- InGaO3 II: harmonic phonons in HSE06 (as a correction to r²SCAN's) HSE06 mean phonon frequency ⟨ω⟩ 359.9 1/cm, ZPE (HSE06) 66.9 meV atom⁻¹, phonon ω_min over cell-doubling q (HSE06, < 0 if imaginary) 52 1/cm, upper limit of the HSE06 phonon spectrum 681 1/cm